Simulation summary

## As1 Cl5 Cs2 [I4mm]
r2SCAN+rVV10 results
bulk elastic modulus: 13 GPa